r²SCAN gives Zr2Ni2In (P42/mnm) an energy above hull of 0.0 meV/atom, a cohesive energy of 5.16 eV/atom, a states at Fermi level of 0.57 per eV per atom, an unenhanced Sommerfeld coefficient of 6.70 mJ/(mol K²) and a density of 8.05 g/cm³. r²SCAN+U predicts that La3NiAl2O9 (lanthanum nickel aluminum oxide) (P321) has an energy above hull of 11 meV/atom, a states at Fermi level of 0.018 per eV per atom, an unenhanced Sommerfeld coefficient of 0.6 mJ/(mol K²) and a density of 6.74 g/cm³. r²SCAN predicts that SrPd2In2 (Pnma) has an energy above hull of 25 meV/atom, a cohesive energy of 3.64 eV/atom, a states at Fermi level of 0.47 per eV per atom, an unenhanced Sommerfeld coefficient of 5.60 mJ/(mol K²) and a density of 7.54 g/cm³. r²SCAN gives Sc12Co6Bi (Im-3) an energy above hull of 38 meV/atom, a cohesive energy of 4.42 eV/atom, a states at Fermi level of 0.38 per eV per atom, an unenhanced Sommerfeld coefficient of 17.3 mJ/(mol K²), a density of 5.01 g/cm³ and a formation energy with spin-orbit coupling of -0.255 eV/atom. r²SCAN gives CuAl7 intermetallic (Fm-3m) an energy above hull of 67 meV/atom, a cohesive energy of 3.64 eV/atom, a states at Fermi level of 0.32 per eV per atom, an unenhanced Sommerfeld coefficient of 6.08 mJ/(mol K²) and a density of 3.43 g/cm³. r²SCAN gives Mo3PtGaN (molybdenum platinum gallium nitride) (P213) an energy above hull of 0.0 meV/atom, a cohesive energy of 5.46 eV/atom, a states at Fermi level of 0.57 per eV per atom, an unenhanced Sommerfeld coefficient of 8.10 mJ/(mol K²), a density of 11.79 g/cm³ and a formation energy with spin-orbit coupling of -0.425 eV/atom. r²SCAN predicts that CaYZn4 (Immm) has an energy above hull of 18 meV/atom, a cohesive energy of 2.38 eV/atom, a states at Fermi level of 0.48 per eV per atom, an unenhanced Sommerfeld coefficient of 6.84 mJ/(mol K²) and a density of 5.26 g/cm³. r²SCAN+U gives InCrCl3 (indium chromium chloride) (Pm-3m) an energy above hull of 30 meV/atom, a states at Fermi level of 0.17 per eV per atom, an unenhanced Sommerfeld coefficient of 2.00 mJ/(mol K²) and a density of 3.73 g/cm³. r²SCAN predicts that Ho2Mo3Si4 (holmium molybdenum silicide) (P21/c) has an energy above hull of 6 meV/atom, a states at Fermi level of 0.32 per eV per atom, an unenhanced Sommerfeld coefficient of 6.66 mJ/(mol K²) and a density of 8.13 g/cm³. r²SCAN gives Sr2NiPd3Ge4 (strontium nickel palladium germanide) (P-4m2) an energy above hull of 44 meV/atom, a cohesive energy of 4.24 eV/atom, a states at Fermi level of 0.49 per eV per atom, an unenhanced Sommerfeld coefficient of 11.6 mJ/(mol K²) and a density of 7.26 g/cm³. r²SCAN predicts that Y3Pt intermetallic (Pnma) has an energy above hull of 0.0 meV/atom, a cohesive energy of 5.27 eV/atom, a states at Fermi level of 0.97 per eV per atom, an unenhanced Sommerfeld coefficient of 9.12 mJ/(mol K²), a density of 6.84 g/cm³ and a formation energy with spin-orbit coupling of -0.751 eV/atom. r²SCAN predicts that Y3US6 (yttrium uranium sulfide) (P21/m) has an energy above hull of 0.0 meV/atom, a cohesive energy of 5.85 eV/atom, a states at Fermi level of 0.05 per eV per atom, an unenhanced Sommerfeld coefficient of 1.3 mJ/(mol K²), a density of 4.91 g/cm³ and a formation energy with spin-orbit coupling of -2.283 eV/atom. r²SCAN gives ErHg3 (P63/mmc) (remark: 4f levels left out) an energy above hull of 0.0 meV/atom, a states at Fermi level of 0.44 per eV per atom, an unenhanced Sommerfeld coefficient of 4.12 mJ/(mol K²), a density of 13.98 g/cm³ and a formation energy with spin-orbit coupling of -0.423 eV/atom. r²SCAN predicts that Zr6AlS2 (zirconium aluminum sulfide) (Pnnm) has an energy above hull of 0.0 meV/atom, a cohesive energy of 5.83 eV/atom, a states at Fermi level of 0.55 per eV per atom, an unenhanced Sommerfeld coefficient of 11.61 mJ/(mol K²) and a density of 5.98 g/cm³. r²SCAN gives Ca3Au2 intermetallic (P4/mbm) an energy above hull of 14 meV/atom, a cohesive energy of 3.35 eV/atom, a states at Fermi level of 0.68 per eV per atom, an unenhanced Sommerfeld coefficient of 8.00 mJ/(mol K²), a density of 6.33 g/cm³ and a formation energy with spin-orbit coupling of -0.741 eV/atom. r²SCAN+rVV10 gives Pt2RhTe6 (platinum rhodium telluride) (C2/m) an energy above hull of 56 meV/atom, a cohesive energy of 4.08 eV/atom, a states at Fermi level of 0.35 per eV per atom, an unenhanced Sommerfeld coefficient of 7.47 mJ/(mol K²), a density of 8.68 g/cm³ and a formation energy with spin-orbit coupling of -0.396 eV/atom. r²SCAN gives Ti3S (titanium sulfide) (P42/n) an energy above hull of 5 meV/atom, a cohesive energy of 5.17 eV/atom, a states at Fermi level of 0.71 per eV per atom, an unenhanced Sommerfeld coefficient of 6.72 mJ/(mol K²) and a density of 4.91 g/cm³. r²SCAN gives MgPt4Zn8 (I4/mmm) an energy above hull of 86 meV/atom, a cohesive energy of 3.23 eV/atom, a states at Fermi level of 0.31 per eV per atom, an unenhanced Sommerfeld coefficient of 9.6 mJ/(mol K²), a density of 10.82 g/cm³ and a formation energy with spin-orbit coupling of -0.426 eV/atom. r²SCAN gives Sc5Pd3 intermetallic (P63/mcm) an energy above hull of 35 meV/atom, a cohesive energy of 4.74 eV/atom, a states at Fermi level of 0.86 per eV per atom, an unenhanced Sommerfeld coefficient of 16.24 mJ/(mol K²) and a density of 5.75 g/cm³. r²SCAN gives Nb2RuPd intermetallic (P4/mmm) an energy above hull of 111 meV/atom, a cohesive energy of 6.05 eV/atom, a states at Fermi level of 0.82 per eV per atom, an unenhanced Sommerfeld coefficient of 7.76 mJ/(mol K²) and a density of 10.29 g/cm³. r²SCAN gives Fe2RhPt4Cu intermetallic (P4mm) an energy above hull of 67 meV/atom, a cohesive energy of 5.41 eV/atom, a states at Fermi level of 0.57 per eV per atom, an unenhanced Sommerfeld coefficient of 10.64 mJ/(mol K²), a density of 15.69 g/cm³ and a formation energy with spin-orbit coupling of -0.220 eV/atom. r²SCAN gives Au2BPPd6 (R-3) an energy above hull of 63 meV/atom, a cohesive energy of 4.36 eV/atom, a states at Fermi level of 0.29 per eV per atom, an unenhanced Sommerfeld coefficient of 6.9 mJ/(mol K²), a density of 11.8 g/cm³ and a formation energy with spin-orbit coupling of -0.255 eV/atom. r²SCAN predicts that Y5Rh3 (P4/ncc) has an energy above hull of 0.0 meV/atom, a cohesive energy of 5.35 eV/atom, a states at Fermi level of 0.67 per eV per atom, an unenhanced Sommerfeld coefficient of 12.64 mJ/(mol K²) and a density of 6.61 g/cm³. r²SCAN gives Sr3Pt2In3 intermetallic (C2/m) an energy above hull of 67 meV/atom, a cohesive energy of 3.73 eV/atom, a states at Fermi level of 0.43 per eV per atom, an unenhanced Sommerfeld coefficient of 8.00 mJ/(mol K²), a density of 7.24 g/cm³ and a formation energy with spin-orbit coupling of -0.722 eV/atom. r²SCAN predicts that ZrNi2Pd intermetallic (P4/mmm) has an energy above hull of 74 meV/atom, a cohesive energy of 5.28 eV/atom, a states at Fermi level of 0.36 per eV per atom, an unenhanced Sommerfeld coefficient of 3.36 mJ/(mol K²) and a density of 9.38 g/cm³. r²SCAN predicts that Sr2Rh3IrAs4 (strontium rhodium iridium arsenide) (P-4m2) has an energy above hull of 52 meV/atom, a cohesive energy of 4.65 eV/atom, a states at Fermi level of 0.53 per eV per atom, an unenhanced Sommerfeld coefficient of 12.6 mJ/(mol K²), a density of 8.67 g/cm³ and a formation energy with spin-orbit coupling of -0.794 eV/atom. r²SCAN predicts that Ni3Zn5 intermetallic (I4/mmm) has an energy above hull of 23 meV/atom, a cohesive energy of 2.87 eV/atom, a states at Fermi level of 0.35 per eV per atom, an unenhanced Sommerfeld coefficient of 6.64 mJ/(mol K²) and a density of 8.63 g/cm³. r²SCAN gives CrPd9Ga2 intermetallic (P4/mmm) an energy above hull of 35 meV/atom, a cohesive energy of 4.20 eV/atom, a states at Fermi level of 0.79 per eV per atom, an unenhanced Sommerfeld coefficient of 22.4 mJ/(mol K²) and a density of 10.84 g/cm³. r²SCAN predicts that Ac2UPuN4 (actinium uranium plutonium nitride) (P2/m) has an energy above hull of 7 meV/atom, a cohesive energy of 5.81 eV/atom, a states at Fermi level of 0.45 per eV per atom, an unenhanced Sommerfeld coefficient of 8.40 mJ/(mol K²), a density of 11.81 g/cm³ and a formation energy with spin-orbit coupling of -1.461 eV/atom. r²SCAN gives Pd8Bi2Te (palladium bismuth telluride) (C2/m) an energy above hull of 33 meV/atom, a cohesive energy of 3.84 eV/atom, a states at Fermi level of 0.37 per eV per atom, an unenhanced Sommerfeld coefficient of 9.5 mJ/(mol K²), a density of 11.91 g/cm³ and a formation energy with spin-orbit coupling of -0.194 eV/atom. r²SCAN gives SmGa6 intermetallic (P4/nbm) an energy above hull of 0.0 meV/atom, a states at Fermi level of 0.12 per eV per atom, an unenhanced Sommerfeld coefficient of 1.96 mJ/(mol K²) and a density of 7.00 g/cm³. r²SCAN gives MoRh5In4 intermetallic (P4/mmm) an energy above hull of 66 meV/atom, a cohesive energy of 4.63 eV/atom, a states at Fermi level of 0.45 per eV per atom, an unenhanced Sommerfeld coefficient of 10.6 mJ/(mol K²) and a density of 11.07 g/cm³.